{"compound": "cobalt aluminate (CoAl2O4)", "space_group": "Fd-3m, no. 227", "method": "harmonic phonons (r²SCAN+U, with PBE+U's Born charges)", "r2SCAN+U top-to-bottom frequency ratio of the first phonon gap (1 if gapless)": 1, "phonon zero-point energy EZP from r2SCAN with a Hubbard U correction [meV per atom]": 83.9, "vibrational entropy at 298 K (r2SCAN+U) [J/(mol K)]": 89.6, "CV at 298 K (harmonic, r²SCAN+U) [J/(mol K)]": 118.3, "lab value": "standard entropy 99.6 J/(mol K) (cubic, 298 K), heat capacity 132.23 J/(mol K) (298 K)"}
{"compound": "Pt2CrO6", "space_group": "Pmn2_1, no. 31", "method": "r²SCAN+U, harmonic", "r2SCAN+U top-to-bottom frequency ratio of the first phonon gap (1 if gapless)": 1.06, "phonon zero-point energy EZP from r2SCAN with a Hubbard U correction [meV per atom]": 77.7, "vibrational entropy at 298 K (r2SCAN+U) [J/(mol K)]": 140.4}
{"compound": "Ni3MnO4", "space_group": "I4/mmm, no. 139", "method": "harmonic phonons (r²SCAN+U, with PBE+U's Born charges)", "r2SCAN+U top-to-bottom frequency ratio of the first phonon gap (1 if gapless)": 1, "phonon zero-point energy EZP from r2SCAN with a Hubbard U correction [meV per atom]": 57.2, "vibrational entropy at 298 K (r2SCAN+U) [J/(mol K)]": 158.4, "CV at 298 K (harmonic, r²SCAN+U) [J/(mol K)]": 164.0}
{"compound": "trirutile LiZnCrF6", "space_group": "P4_2nm, no. 102", "method": "harmonic phonons (r²SCAN+U, with PBEsol+U's Born charges)", "r2SCAN+U top-to-bottom frequency ratio of the first phonon gap (1 if gapless)": 1, "phonon zero-point energy EZP from r2SCAN with a Hubbard U correction [meV per atom]": 56.8, "vibrational entropy at 298 K (r2SCAN+U) [J/(mol K)]": 189.9, "CV at 298 K (harmonic, r²SCAN+U) [J/(mol K)]": 183.6}
{"compound": "AgUF6", "space_group": "P4_2/m, no. 84", "method": "harmonic phonons (r²SCAN+U, with PBEsol+U's Born charges)", "r2SCAN+U top-to-bottom frequency ratio of the first phonon gap (1 if gapless)": 1.06, "phonon zero-point energy EZP from r2SCAN with a Hubbard U correction [meV per atom]": 42.0, "vibrational entropy at 298 K (r2SCAN+U) [J/(mol K)]": 248.0, "CV at 298 K (harmonic, r²SCAN+U) [J/(mol K)]": 176.0}
{"compound": "monoclinic lithium metatitanate (Li2TiO3)", "method": "r²SCAN+U, harmonic", "r2SCAN+U top-to-bottom frequency ratio of the first phonon gap (1 if gapless)": 1, "phonon zero-point energy EZP from r2SCAN with a Hubbard U correction [meV per atom]": 72.0, "vibrational entropy at 298 K (r2SCAN+U) [J/(mol K)]": 92.4, "lab value": "standard entropy 92.05 J/(mol K) (298 K)"}
{"compound": "Li2CrO3", "space_group": "Immm", "method": "r²SCAN+U, harmonic", "r2SCAN+U top-to-bottom frequency ratio of the first phonon gap (1 if gapless)": 1, "phonon zero-point energy EZP from r2SCAN with a Hubbard U correction [meV per atom]": 73.7, "vibrational entropy at 298 K (r2SCAN+U) [J/(mol K)]": 87.0, "CV at 298 K (harmonic, r²SCAN+U) [J/(mol K)]": 109.8}
{"compound": "LiCo3MoO5", "space_group": "C2/c, no. 15", "method": "harmonic phonons (r²SCAN+U, with PBEsol+U's Born charges)", "r2SCAN+U top-to-bottom frequency ratio of the first phonon gap (1 if gapless)": 1, "phonon zero-point energy EZP from r2SCAN with a Hubbard U correction [meV per atom]": 58.2, "vibrational entropy at 298 K (r2SCAN+U) [J/(mol K)]": 198, "CV at 298 K (harmonic, r²SCAN+U) [J/(mol K)]": 203}
{"compound": "CuCrF6", "space_group": "R-3, no. 148", "method": "harmonic phonons (r²SCAN+U, with PBE+U's Born charges)", "r2SCAN+U top-to-bottom frequency ratio of the first phonon gap (1 if gapless)": 1, "phonon zero-point energy EZP from r2SCAN with a Hubbard U correction [meV per atom]": 58.7, "vibrational entropy at 298 K (r2SCAN+U) [J/(mol K)]": 160.0, "CV at 298 K (harmonic, r²SCAN+U) [J/(mol K)]": 161.6}
{"compound": "NiMnO2", "space_group": "R-3m, no. 166", "method": "harmonic phonons (r²SCAN+U, with PBE+U's Born charges)", "r2SCAN+U top-to-bottom frequency ratio of the first phonon gap (1 if gapless)": 1, "phonon zero-point energy EZP from r2SCAN with a Hubbard U correction [meV per atom]": 55.3, "vibrational entropy at 298 K (r2SCAN+U) [J/(mol K)]": 82.0, "CV at 298 K (harmonic, r²SCAN+U) [J/(mol K)]": 82.8}
{"compound": "Li4WO5", "space_group": "Cc, no. 9", "method": "r²SCAN+U, harmonic", "r2SCAN+U top-to-bottom frequency ratio of the first phonon gap (1 if gapless)": 1.01, "phonon zero-point energy EZP from r2SCAN with a Hubbard U correction [meV per atom]": 73.6, "vibrational entropy at 298 K (r2SCAN+U) [J/(mol K)]": 160}
{"compound": "BeAl2VO6", "space_group": "Pna2_1, no. 33", "method": "harmonic phonons (r²SCAN+U, with PBEsol+U's Born charges)", "r2SCAN+U top-to-bottom frequency ratio of the first phonon gap (1 if gapless)": 1.02, "phonon zero-point energy EZP from r2SCAN with a Hubbard U correction [meV per atom]": 93.0, "vibrational entropy at 298 K (r2SCAN+U) [J/(mol K)]": 108, "CV at 298 K (harmonic, r²SCAN+U) [J/(mol K)]": 158}
{"compound": "perovskite potassium nickel trifluoride (KNiF3)", "space_group": "Pm-3m, no. 221", "method": "harmonic phonons (r²SCAN+U, with PBE+U's Born charges)", "r2SCAN+U top-to-bottom frequency ratio of the first phonon gap (1 if gapless)": 1.09, "phonon zero-point energy EZP from r2SCAN with a Hubbard U correction [meV per atom]": 43.9, "vibrational entropy at 298 K (r2SCAN+U) [J/(mol K)]": 133.0, "CV at 298 K (harmonic, r²SCAN+U) [J/(mol K)]": 110.0, "lab value": "heat capacity 114.2 J/(mol K) (cubic perovskite, 298 K)"}
{"compound": "Zn2VPO6", "space_group": "R3, no. 146", "method": "harmonic phonons (r²SCAN+U, with PBEsol+U's Born charges)", "r2SCAN+U top-to-bottom frequency ratio of the first phonon gap (1 if gapless)": 1.03, "phonon zero-point energy EZP from r2SCAN with a Hubbard U correction [meV per atom]": 76.8, "vibrational entropy at 298 K (r2SCAN+U) [J/(mol K)]": 164, "CV at 298 K (harmonic, r²SCAN+U) [J/(mol K)]": 177}
{"compound": "ZrVF6", "space_group": "Fm-3m, no. 225", "method": "harmonic phonons (r²SCAN+U, with PBE+U's Born charges)", "r2SCAN+U top-to-bottom frequency ratio of the first phonon gap (1 if gapless)": 1.06, "phonon zero-point energy EZP from r2SCAN with a Hubbard U correction [meV per atom]": 50.9, "vibrational entropy at 298 K (r2SCAN+U) [J/(mol K)]": 208.8, "CV at 298 K (harmonic, r²SCAN+U) [J/(mol K)]": 167.2}
{"compound": "Co3MnO4", "space_group": "I4/mmm, no. 139", "method": "r²SCAN+U, harmonic", "r2SCAN+U top-to-bottom frequency ratio of the first phonon gap (1 if gapless)": 1, "phonon zero-point energy EZP from r2SCAN with a Hubbard U correction [meV per atom]": 53.2, "vibrational entropy at 298 K (r2SCAN+U) [J/(mol K)]": 172.8}